Simulation summary

We ran r2SCAN+rVV10 on La$_{2}$Br$_{2}$Cl (space group C2/m) and found that its unit cell volume is 662.6 Å³, its number of atoms in the cell is 20 and its volume per atom is 33.13 Å³.

We ran r²SCAN on LaTaC$_{2}$ (space group C2/m) and found that its unit cell volume is 250.1 Å³, its number of atoms in the cell is 16 and its volume per atom is 15.63 Å³.

When Rb$_{2}$CdF$_{2}$Br$_{2}$ (space group I4/mmm) is calculated with HSE06, the volume of the unit cell is 369.7 Å³ and the number of atoms in the cell is 14.

When GeSi5 (space group Fmm2) is calculated with PBEsol, the volume of the unit cell (Z = 8) is 1037 Å³ and the volume per atom is 21.61 Å³.

When GaAl2BN4 (space group P3m1) is calculated with PET-OMAD-S (machine-learned potential), the cell volume (8 atoms) is 76.83 Å³.

When half-Heusler HfPtGe (space group F-43m) is calculated with PW91, the unit cell volume is 236.5 Å³ and the number of formula units Z is 4.

When CaAl4 (space group I4/mmm) is calculated with MS1, the volume of the unit cell (10 atoms) is 213.8 Å³.

When SnGeO$_{4}$ (space group Cmmm) is calculated with rigid-ion Morse (force field), the unit cell volume (12 atoms) is 127.6 Å³ and the volume per atom is 10.64 Å³.

We ran TM on Pb$_{3}$Au$_{2}$Zn$_{2}$P$_{4}$ (space group P$\bar{3}$m1) and found that its volume of the conventional unit cell is 232.8 Å³, its number of formula units Z is 1 and its volume per atom is 21.16 Å³.

When Hf$_{2}$TaSe$_{3}$Te$_{3}$ (space group Cm) is calculated with rVV10, the unit-cell volume (Z = 2) is 499.6 Å³.

We ran GFN1-xTB (tight binding) on Pb$_{4}$Te$_{3}$Se (space group Pm$\bar{3}$m) and found that its unit-cell volume is 233.5 Å³ and its number of formula units Z is 1.

When ilmenite-type ZnSnO$_{3}$ (space group R$\bar{3}$) is calculated with PBE, the cell volume (hexagonal axes, Z = 6) is 358.0 Å³ and the volume per atom is 11.93 Å³.

When UCo$_{2}$Ni$_{3}$ (space group R3m) is calculated with r²SCAN, the unit cell volume (hexagonal axes, 18 atoms) is 232.0 Å³ and the volume per atom is 12.89 Å³.

We ran r²SCAN on ScY$_{3}$Ag$_{2}$ (space group P4/mmm) and found that its volume of the conventional unit cell is 153.5 Å³ and its number of atoms in the cell is 6.

We ran r²SCAN on CoAgInSb (space group P2/m) and found that its volume of the conventional unit cell (8 atoms) is 157.9 Å³.

When MgCd$_{2}$ZnSe$_{4}$ (space group I$\bar{4}$) is calculated with PBE, the conventional cell volume (16 atoms) is 438.2 Å³.